formula & symmetry & theory & rms band velocity at the Fermi level [×10⁵ m/s] & ωp,max [eV] \\
\hline
intermetallic Ba4Mg & I4/mmm & r2SCAN meta-GGA & 2.75 & 1.99 \\